When NbMo2Se2Te4 in P3m1 is calculated with PBEsol+DMFT, the largest lasting moment of a d shell in the paramagnet is 0.287 μB, the largest instantaneous moment of a d shell is 1.782 μB and the mass enhancement of the quasiparticles is 1.190.
We ran PBEsol+DMFT on Hf4PdHg in P4/mmm and found that its largest lasting moment of a d shell in the paramagnet is 0.013 μB, its largest instantaneous moment of a d shell is 0.794 μB and its mass enhancement of the quasiparticles is 1.004.
We ran PBEsol+DMFT on ZrTiSnS6 in Cm and found that its largest lasting moment of a d shell in the paramagnet is 0.031 μB and its largest instantaneous moment of a d shell is 1.422 μB.
We ran PBEsol+DMFT on Mn_Zn (site 3 of 4) in Cd3Zn4O7 in Cm (1/12 substitution) and found that its largest lasting moment of a d shell in the paramagnet is 4.810 μB and its largest instantaneous moment of a d shell is 4.829 μB.
We ran PBEsol+DMFT on Zn_Ge in Co5Ge3 in P6_3/mcm (1/12 substitution) and found that its largest lasting moment of a d shell in the paramagnet is 0.680 μB and its largest instantaneous moment of a d shell is 1.528 μB.
When Ti4NbCo in P4/mmm (+2.25% shear strain between [001] and [100]) is calculated with PBEsol+DMFT, the largest lasting moment of a d shell in the paramagnet is 0.313 μB, the largest instantaneous moment of a d shell is 1.782 μB and the mass enhancement of the quasiparticles is 1.265.
When LaCoSi3 in I4mm is calculated with PBEsol+DMFT, the largest lasting moment of a d shell in the paramagnet is 0.054 μB, the largest instantaneous moment of a d shell is 1.339 μB and the mass enhancement of the quasiparticles is 1.101.
We ran PBEsol+DMFT on the (1 1 0) surface of ScCrO4 in I4_1/amd (4.8 Å thick film) and found that its largest lasting moment of a d shell in the paramagnet is 0.944 μB, its largest instantaneous moment of a d shell is 1.772 μB and its mass enhancement of the quasiparticles is 3.240.
When RuNiGaAl in Pmmm is calculated with PBEsol+DMFT, the largest lasting moment of a d shell in the paramagnet is 0.059 μB, the largest instantaneous moment of a d shell is 1.386 μB and the mass enhancement of the quasiparticles is 1.175.
When Zn_Fe in FeIn2Se4 in I-42m (1/5 substitution) is calculated with PBEsol+DMFT, the largest lasting moment of a d shell in the paramagnet is 3.389 μB and the largest instantaneous moment of a d shell is 3.455 μB.
When Hf3RuC2N2 in R-3m is calculated with PBEsol+DMFT, the largest lasting moment of a d shell in the paramagnet is 0.099 μB, the largest instantaneous moment of a d shell is 1.470 μB and the mass enhancement of the quasiparticles is 1.069.
We ran PBEsol+DMFT on the (11-20) surface of CrNbCN in R3m (7.6 Å thick film) and found that its largest lasting moment of a d shell in the paramagnet is 1.906 μB and its largest instantaneous moment of a d shell is 2.490 μB.
We ran PBEsol+DMFT on Ni2Al3 in I4/mmm (-1.2% [100] uniaxial strain) and found that its largest lasting moment of a d shell in the paramagnet is 0.022 μB, its largest instantaneous moment of a d shell is 0.927 μB and its mass enhancement of the quasiparticles is 1.103.
When PdNiTe4 in P2/m is calculated with PBEsol+DMFT, the largest lasting moment of a d shell in the paramagnet is 0.068 μB, the largest instantaneous moment of a d shell is 1.012 μB and the mass enhancement of the quasiparticles is 1.091.
We ran PBEsol+DMFT on PdCl4 in I4_1md and found that its largest lasting moment of a d shell in the paramagnet is 0.000 μB and its largest instantaneous moment of a d shell is 1.063 μB.
When Ti2SiWC4 in P3m1 is calculated with PBEsol+DMFT, the largest lasting moment of a d shell in the paramagnet is 0.072 μB, the largest instantaneous moment of a d shell is 1.479 μB and the mass enhancement of the quasiparticles is 1.036.
We ran PBEsol+DMFT on SrPdZnAsSb in P4/nmm and found that its largest lasting moment of a d shell in the paramagnet is 0.020 μB, its largest instantaneous moment of a d shell is 0.635 μB and its mass enhancement of the quasiparticles is 1.011.
We ran PBEsol+DMFT on FePt6Au in P4/mmm and found that its largest lasting moment of a d shell in the paramagnet is 2.901 μB and its largest instantaneous moment of a d shell is 3.046 μB.
We ran PBEsol+DMFT on SrLaVO4 in I4mm and found that its largest lasting moment of a d shell in the paramagnet is 1.870 μB and its largest instantaneous moment of a d shell is 2.126 μB.
We ran PBEsol+DMFT on CrRh4CuAl2 in P4/mmm and found that its largest lasting moment of a d shell in the paramagnet is 2.883 μB and its largest instantaneous moment of a d shell is 3.235 μB.
We ran PBEsol+DMFT on Zr2VFe3 in R-3m (P = 4 GPa) and found that its largest lasting moment of a d shell in the paramagnet is 0.690 μB, its largest instantaneous moment of a d shell is 1.942 μB and its mass enhancement of the quasiparticles is 1.770.
We ran PBEsol+DMFT on CrAs2Se6 in R3 (+0.8% biaxial strain parallel to (0001)) and found that its largest lasting moment of a d shell in the paramagnet is 2.860 μB and its largest instantaneous moment of a d shell is 3.172 μB.
When marcasite-type RuN2 is calculated with PBEsol+DMFT, the largest lasting moment of a d shell in the paramagnet is 0.149 μB, the largest instantaneous moment of a d shell is 1.467 μB and the mass enhancement of the quasiparticles is 1.198.
When Cr6CoAl in P4/mmm is calculated with PBEsol+DMFT, the largest lasting moment of a d shell in the paramagnet is 0.702 μB, the largest instantaneous moment of a d shell is 2.128 μB and the mass enhancement of the quasiparticles is 1.806.
We ran PBEsol+DMFT on AgFeSnSe4 in Imma (+2% biaxial strain parallel to (001)) and found that its largest lasting moment of a d shell in the paramagnet is 1.043 μB, its largest instantaneous moment of a d shell is 1.812 μB and its mass enhancement of the quasiparticles is 2.039.
When Cu_Zn in ZnIn2S2Se2 in P1 (1/5 substitution) is calculated with PBEsol+DMFT, the largest lasting moment of a d shell in the paramagnet is 0.011 μB and the largest instantaneous moment of a d shell is 0.222 μB.
When Cs2MoBr5I in I4mm is calculated with PBEsol+DMFT, the largest lasting moment of a d shell in the paramagnet is 1.938 μB and the largest instantaneous moment of a d shell is 2.363 μB.
When CoPd3 in I4/mmm is calculated with PBEsol+DMFT, the largest lasting moment of a d shell in the paramagnet is 1.926 μB and the largest instantaneous moment of a d shell is 2.011 μB.
When Mn2Fe3GaS8 in R-3m is calculated with PBEsol+DMFT, the largest lasting moment of a d shell in the paramagnet is 3.953 μB and the largest instantaneous moment of a d shell is 4.070 μB.
We ran PBEsol+DMFT on CrFePt6 in P4/mmm and found that its largest lasting moment of a d shell in the paramagnet is 3.609 μB and its largest instantaneous moment of a d shell is 3.834 μB.
When Ru3Se4 in R-3m is calculated with PBEsol+DMFT, the largest lasting moment of a d shell in the paramagnet is 0.353 μB, the largest instantaneous moment of a d shell is 1.595 μB and the mass enhancement of the quasiparticles is 1.302.
When Sr2RuAgO6 in R3 is calculated with PBEsol+DMFT, the largest lasting moment of a d shell in the paramagnet is 0.947 μB and the largest instantaneous moment of a d shell is 1.904 μB.